Computed values

Task: estimate the DFT (r2SCAN) result for anticotunnite sodium sulfide.
Answer: compression modulus 31 GPa
Experimentally, Na2S (antifluorite, Fm-3m) has a bulk modulus of 49.4 GPa (isothermal, literature value used as model input).

Q: What does r2SCAN+rVV10 give for MnPtS$_4$ (manganese platinum sulfide) (space group C2/m)?
A: The compression modulus is 41 GPa.

Task: estimate the r2SCAN+rVV10 result for BaGe2O5 (space group Cmce).
Answer: compression modulus 122 GPa

Q: What does DFT (r2SCAN) give for HfMnCo2Ir2Ga2 (space group P-4m2)?
A: The compression modulus is 199 GPa.

Task: estimate the DFT (r2SCAN) result for Ca4Pd2Ag3 (space group P-3m1).
Answer: compression modulus 48 GPa

Task: estimate the DFT (r2SCAN) result for high-pressure delta-vanadium pentoxide.
Answer: compression modulus 134 GPa
Experiment gives V2O5 (Pmmn) a bulk modulus of 50 GPa.

Q: What does DFT (r2SCAN) give for intermetallic ZrCoAl$_5$ (space group P4/mmm)?
A: The compression modulus is 121 GPa.

Task: estimate the DFT (PBEsol) result for intermetallic Ta$_2$NbV$_3$Mn$_6$ (space group Cmmm) (remark: doubtful: it relaxed to a cell whose proportions differ from the given one's by over 8%).
Answer: compression modulus 254 GPa

Q: What does DFT (r2SCAN) give for InZrTe (space group I4/mmm)?
A: The compression modulus is 85 GPa.

Task: estimate the rVV10 result for uranium trisilicide (USi$_3$) (space group Pm-3m).
Answer: compression modulus 123 GPa

Task: estimate the DFT (r2SCAN) result for C15 ZrW$_2$.
Answer: compression modulus 222 GPa

Task: estimate the DFT (r2SCAN) result for intermetallic MgNb$_3$Co$_8$ (space group P3m1).
Answer: compression modulus 183 GPa

Task: estimate the DFT (r2SCAN) result for Ca$_2$Ir$_3$AlSi$_4$ (calcium iridium aluminum silicide) (space group P-4m2).
Answer: compression modulus 141 GPa

Task: estimate the DFT (r2SCAN) result for tricopper silicide (Cu$_3$Si) (space group P6$_3$/mmc).
Answer: compression modulus 165 GPa

Q: What does DFT (r2SCAN) give for intermetallic TiPd$_2$Au (space group Pmmn)?
A: The compression modulus is 186 GPa.

Task: estimate the DFT (PBEsol) result for intermetallic MgSr$_2$Zn (space group Fm-3m).
Answer: compression modulus 24 GPa

Task: estimate the DFT (r2SCAN) result for LaY$_5$N$_6$ (lanthanum yttrium nitride) (space group C2/m).
Answer: compression modulus 161 GPa

Q: What does SevenNet-0 (machine-learned potential) give for Rb$_4$TeSe (space group P4/mmm)?
A: The compression modulus is 12 GPa.

Q: What does DFT (r2SCAN) give for LaGd2Al3Te6 (space group P1)?
A: The compression modulus is 52 GPa.

Task: estimate the r2SCAN+rVV10 result for GeSi$_2$As$_3$ (space group C2/m).
Answer: compression modulus 33 GPa

Task: estimate the r2SCAN+rVV10 result for Y2GeSe4 (space group Fd-3m).
Answer: compression modulus 52 GPa

Task: estimate the DFT (r2SCAN) result for ScZrNi4In2 (space group P-6m2).
Answer: compression modulus 135 GPa

Task: estimate the DFT (r2SCAN) result for CoNbO$_4$ (cobalt niobium oxide) (space group C2/m).
Answer: compression modulus 195 GPa

Task: estimate the DFT (r2SCAN) result for intermetallic Ti$_4$FeZn (space group P4/mmm).
Answer: compression modulus 138 GPa